Simulation summary

With r2SCAN+rVV10, we obtain for Cu2GeMgSe4 (space group I-42m) an average volume per atom of 22.3 A^3/atom.
Calculations on an indium-on-germanium substitution (next to 2 Ge, 2 Ta and 7 V) in Ge6Ta3V7 (space group P-62m) (1 in 12) with DFT-HSE06 yield a ΔE_sub of 2.04 eV.
With DFT-HSE06, we obtain for As3BiCdGe2Mg (space group P1) (remark: doubtful: it includes the strain energy of another functional's geometry) a formation energy from the elements of -0.15 eV/atom.
Calculations on O12SnSr4Zr3 (space group P4/mmm) (at 2 GPa) with DFT-r2SCAN yield an average volume per atom of 13.9 A^3/atom.
Calculations on Al5TaTi4 (space group P4/mmm) with DFT-r2SCAN yield a C_abs/V of a small sphere in water (400–700 nm) of 16 μm²/μm³ and a C_abs/V of a small sphere in water (700–1350 nm) of 6.4 μm²/μm³.
Calculations on Cl6Cs2LiSc (space group R-3m) with r2SCAN+rVV10 yield a slope of E_g versus pressure of 8.9 meV/GPa, a calculated band-gap deformation potential dE_g/d ln V of -0.22 eV, a calculated derivative of the smallest direct gap with respect to ln V of -0.22 eV and a B of 24.2 GPa.
Calculations on GaNb6Sn (space group Amm2) with DFT-r2SCAN yield a bandgap calculated with spin–orbit coupling (SOC) of 0.00 eV.
With DFT-r2SCAN, we obtain for Ce3Na4PbS8 (space group R-3m) a Pb-site V_zz of 2.78 ×10²¹ V/m² and an asymmetry parameter η of the Pb EFG tensor of 0.01.
Calculations on Au3HfSc2 (space group Cmmm) with DFT-r2SCAN yield an imaginary part of the interband dielectric function at 0.5 eV of 63, an imaginary part of the interband dielectric function at 0.75 eV of 34, an imaginary part of the interband dielectric function at 1 eV of 15, an imaginary part of the interband dielectric function at 1.25 eV of 9.6, an imaginary part of the interband dielectric function at 1.5 eV of 8.6 and an imaginary part of the interband dielectric function at 2 eV of 6.8.
Calculations on In3ThCl7 (space group Cm) with r2SCAN+rVV10 yield an energy above the convex hull of 50 meV atom⁻¹, an E_coh of 3.82 eV/atom, a density of 4.00 g/cm3 and a heat of formation with spin-orbit effects included of -1.685 eV/atom.
With PBEsol, from the optical spectrum, we obtain for As2Ba2Sc (space group Ibam) (wavelength: 633, thickness: 10) an intraband plasma frequency of 2.01 eV.
With DFT-r2SCAN, we obtain for C4TiV5 (space group C2/m) (remark: metallic, and in good metals electrons carry most of the heat) a B/G of 2.04, a longitudinal acoustic velocity of 8.32 km s⁻¹, a S-wave velocity V_S of 4.53 km s⁻¹, an average sound speed v_avg of 5.05 km s⁻¹, a T_Debye of 687 K and a theoretical minimum κ_L of 2.0 W m-1 K-1.
Calculations on Pm-3m NiAl(110) on P-3m1 BaMg2P2(0001), fit 2 with r2SCAN+rVV10 with HSE06 band edges (remark: this method failed a lab check: a barrier's change between two metals on one substrate) yield a barrier height Φ_Bn of 0.329 eV and a barrier height Φ_Bp of 1.43 eV.
With DFT-r2SCAN, we obtain for Bi4Ni4Ti3 (space group I-42m) (at 600 K) an a-axis κ_ph within one 100 nm crystallite of 2.5 W m-1 K-1, a phonon thermal conductivity in the b direction inside one 100 nm grain of 2.5 W m-1 K-1 and an intragrain lattice thermal conductivity along c for a grain size of 100 nm of 2.1 W m-1 K-1.
With r2SCAN + SOC, we obtain for HfSSe (space group P3m1) (remark: The undoped crystal's own electrons and holes change the coefficient by 10 μV/K or more up to 10¹⁸ per cm³ at 900 K, and the second set's often at heavier doping and lower temperature too. Those values hang on the gap, and on giving electrons and holes the same relaxation time. r2SCAN usually makes a gap too narrow. HSE06 gives these bands a gap of 1.28 eV) an intrinsic carrier concentration at 600 K of 1.8e+16 cm^-3 and an intrinsic carrier concentration at 900 K of 7.2e+17 cm^-3.
Calculations on F-43m BAs(100) on Fm-3m CsH(100), fit 2 with r2SCAN+rVV10 yield an ideal work of separation of 0.704 J m-2, a closest atomic contact across the interface of 1.53 Å and an interface dipole (ID) of 2.06 eV.